Calculated properties

[r2SCAN+rVV10] VN(100)/hexagonal BN(0001) (remark: this method failed a lab check: work of separation): work of separation = 0.459 J/m²
[r2SCAN meta-GGA] cubic Cu1 In4 in Im-3m: mass per unit volume = 7.182 g/cm3, average nearest-neighbor distance = 2.698 Å, cell length a = 6.230 Å, average Cu-site bond length (8 nearest neighbors) = 2.698 Å
[r2SCAN meta-GGA] monoclinic Co5 Fe2 Pt5 in C2/m: net spin moment = 1.52 Bohr magnetons per atom
[r2SCAN meta-GGA] monoclinic monocalcium dialuminate in C2/c: ω_LO,max = 1007 cm⁻¹